Computed values

Crystal & Symmetry & Case & Theory & Result \\
\hline
MgSc5Ni3Au3 intermetallic & Imm2 & in the unit cell of MgSc5Cu3Ni3 & r2SCAN & N(E) within ~0.4 eV of EF 0.571 states/eV per atom \\
TiAuGa intermetallic & P-6m2 & - & OFR2 & N(E) within ~0.4 eV of EF 0.676 states/eV per atom \\
Mg2RhIn3 intermetallic & Pmma & - & HSE06 & N(E) within ~0.4 eV of EF 0.276 states/eV per atom \\
Heusler TaCo2Al & - & Cu incorporated on the Al sublattice (Cu_Al), 1 out of 8 & PBEsol & N(E) within ~0.4 eV of EF 0.550 states/eV per atom; spin polarisation in the vicinity of the Fermi level 17.58 %; total spin magnetic moment of the cell 13.67 Bohr magnetons; highest spin magnetic moment among all atomic sites 0.917 Bohr magnetons \\
Sc2ZrAl6 intermetallic & P6/mmm & - & optPBE-vdW & N(E) within ~0.4 eV of EF 0.388 states/eV per atom \\
Si3C2Sn & P3m1 & - & HSE06 & N(E) within ~0.4 eV of EF 0.074 states/eV per atom \\
Ta3Nb4C3N4 & P3m1 & O incorporated on the N sublattice (O_N) (site 2 of 4), dopant: O, 25% & HSE06 & N(E) within ~0.4 eV of EF 0.285 states/eV per atom \\
Ag12NiIn3 intermetallic & P4/mmm & - & PBEsol & N(E) within ~0.4 eV of EF 0.356 states/eV per atom \\
CrAu3 intermetallic & P63/mmc & parallel magnetic moments & r2SCAN & N(E) within ~0.4 eV of EF 0.435 states/eV per atom; spin polarisation in the vicinity of the Fermi level 22.05 %; highest spin magnetic moment among all atomic sites 3.606 Bohr magnetons \\
Pd9CuIn2 intermetallic & P4/mmm & - & optB86b-vdW & N(E) within ~0.4 eV of EF 0.846 states/eV per atom \\
Mo3W3Ir4Ni2 intermetallic & Imm2 & - & r2SCAN+rVV10 & N(E) within ~0.4 eV of EF 0.748 states/eV per atom \\
Ti2Ni2Zn3 intermetallic & R-3m & - & r2SCAN+rVV10 & N(E) within ~0.4 eV of EF 0.455 states/eV per atom \\